{"formula": "Sr8As5Br", "sg": "I-4", "xc": "r²SCAN+rVV10", "electron density-of-states effective mass [mₑ]": 0.35, "effective DOS Nc (T = 300 K) [cm^-3]": 5.1e+18, "energy separation to the next conduction band [eV]": 0.22, "effective mass of a hole (m*h) [mₑ]": 0.85, "effective hole mass for density of states calculations [mₑ]": 1.3, "VB effective density of states at 300 K [cm^-3]": 3.8e+19}
{"formula": "Ca4ZrTi3Si4O20", "sg": "P-1", "xc": "DFT (r2SCAN)", "electron density-of-states effective mass [mₑ]": 4.8, "effective DOS Nc (T = 300 K) [cm^-3]": 2.7e+20, "energy separation to the next conduction band [eV]": 0.06, "effective mass of a hole (m*h) [mₑ]": 4.2, "effective hole mass for density of states calculations [mₑ]": 5.9, "VB effective density of states at 300 K [cm^-3]": 3.6e+20}
{"formula": "YZnInSe3", "sg": "Cmcm", "xc": "r²SCAN+rVV10", "electron density-of-states effective mass [mₑ]": 2.0, "effective DOS Nc (T = 300 K) [cm^-3]": 7.3e+19, "energy separation to the next conduction band [eV]": 0.00, "effective mass of a hole (m*h) [mₑ]": 0.81, "effective hole mass for density of states calculations [mₑ]": 1.3, "VB effective density of states at 300 K [cm^-3]": 3.6e+19}
{"formula": "KYbBr3", "sg": "Cm", "xc": "r²SCAN+rVV10", "electron density-of-states effective mass [mₑ]": 0.38, "effective DOS Nc (T = 300 K) [cm^-3]": 6e+18, "energy separation to the next conduction band [eV]": 0.85, "effective mass of a hole (m*h) [mₑ]": 38, "effective hole mass for density of states calculations [mₑ]": 36, "VB effective density of states at 300 K [cm^-3]": 5.4e+21}
{"formula": "SiICl2", "sg": "C2/m", "xc": "r²SCAN+rVV10", "electron density-of-states effective mass [mₑ]": 2.8, "effective DOS Nc (T = 300 K) [cm^-3]": 1.2e+20, "energy separation to the next conduction band [eV]": 0.41, "effective mass of a hole (m*h) [mₑ]": 1.5, "effective hole mass for density of states calculations [mₑ]": 4.2, "VB effective density of states at 300 K [cm^-3]": 2.2e+20}
{"formula": "C5H15NO6P2", "sg": "P-1", "xc": "r²SCAN+rVV10", "electron density-of-states effective mass [mₑ]": 0.80, "effective DOS Nc (T = 300 K) [cm^-3]": 1.8e+19, "energy separation to the next conduction band [eV]": 0.65, "effective mass of a hole (m*h) [mₑ]": 42, "effective hole mass for density of states calculations [mₑ]": 16, "VB effective density of states at 300 K [cm^-3]": 1.6e+21}
{"formula": "CdPdTeO6", "sg": "P-31c", "xc": "DFT (r2SCAN)", "electron density-of-states effective mass [mₑ]": 5.3, "effective DOS Nc (T = 300 K) [cm^-3]": 3.1e+20, "energy separation to the next conduction band [eV]": 0.09, "effective mass of a hole (m*h) [mₑ]": 3.5, "effective hole mass for density of states calculations [mₑ]": 9.1, "VB effective density of states at 300 K [cm^-3]": 6.9e+20}
{"formula": "C11H11F3N2O4S", "sg": "P-1", "xc": "r²SCAN+rVV10", "electron density-of-states effective mass [mₑ]": 12, "effective DOS Nc (T = 300 K) [cm^-3]": 1e+21, "energy separation to the next conduction band [eV]": 0.06, "effective mass of a hole (m*h) [mₑ]": 3.1, "effective hole mass for density of states calculations [mₑ]": 6.0, "VB effective density of states at 300 K [cm^-3]": 3.7e+20}
{"formula": "cubic indium(III) oxide", "xc": "DFT (r2SCAN)", "electron density-of-states effective mass [mₑ]": 0.21, "effective DOS Nc (T = 300 K) [cm^-3]": 2.3e+18, "energy separation to the next conduction band [eV]": 4.11, "effective mass of a hole (m*h) [mₑ]": 5.5, "effective hole mass for density of states calculations [mₑ]": 15, "VB effective density of states at 300 K [cm^-3]": 1.4e+21}
{"formula": "K2Ba2NpO6", "sg": "C2/m", "xc": "DFT (r2SCAN)", "electron density-of-states effective mass [mₑ]": 4.1, "effective DOS Nc (T = 300 K) [cm^-3]": 2.1e+20, "energy offset of the next same-spin conduction band [eV]": 0.00, "exchange splitting between the conduction band minima of the two spin channels [eV]": 0.10, "effective hole mass for density of states calculations [mₑ]": 25, "VB effective density of states at 300 K [cm^-3]": 3.2e+21}
{"formula": "CsLiP2O6", "sg": "Fdd2", "xc": "DFT (r2SCAN)", "electron density-of-states effective mass [mₑ]": 0.51, "effective DOS Nc (T = 300 K) [cm^-3]": 9.1e+18, "energy separation to the next conduction band [eV]": 1.23, "effective mass of a hole (m*h) [mₑ]": 38, "effective hole mass for density of states calculations [mₑ]": 14, "VB effective density of states at 300 K [cm^-3]": 1.3e+21}
{"formula": "YAg3Sc2S6", "sg": "C2/m", "xc": "DFT (r2SCAN)", "electron density-of-states effective mass [mₑ]": 3.7, "effective DOS Nc (T = 300 K) [cm^-3]": 1.8e+20, "energy separation to the next conduction band [eV]": 0.03, "effective mass of a hole (m*h) [mₑ]": 0.95, "effective hole mass for density of states calculations [mₑ]": 1.6, "VB effective density of states at 300 K [cm^-3]": 5.1e+19}